Computed values

crystal  symmetry  method  remark  total spin moment [μB/formula unit]
PuRu3B2  P6/mmm, #191  HSE  -  4.11
Hf3InN  Cmcm, #63  r²SCAN  -  0.00
Co4Ni  Immm, #71  r²SCAN  -  7.99
MgCN2  R-3m, #166  r²SCAN  -  0.00
ReO3-type ScF3  -  r²SCAN  -  0.00
LaTe  P63/mmc  r2SCAN+rVV10  -  0.00
K3RhH4F10  P1, #1  r2SCAN+rVV10  -  0.00
Y2FePt3  R-3m, #166  r²SCAN  -  2.80
LaPd3Si  P4/nmm, #129  r²SCAN  -  0.00
K4BeAs2  R-3m  HSE  -  0.00
Zr5Pt2Au3In3Sn2  Imm2, #44  HSEsol  -  0.00
Ba5Fe2V3O14  P-3m1, #164  r²SCAN  another spin order may be lower  9.00
MgCdPo2  R3m  r²SCAN  -  0.00
Na4Li7MgSn4  P-43m, #215  r²SCAN  -  0.00
Mn2RuAl2  I4/mmm, #139  r²SCAN  -  0.00
Mg2RuPtCu4  I4/mmm, #139  PBEsol+SOC  -  0.28